Computed values

crystal & symmetry & method & volume [Å³ per atom] \\
\hline
orthorhombic rubidium calcium scandium fluoride (RbCaScF$_{6}$) & Imma & r²SCAN & 19 \\
tetragonal intermetallic Lu$_{4}$CuIn$_{3}$ & P4/mmm & GGA-PBEsol & 23 \\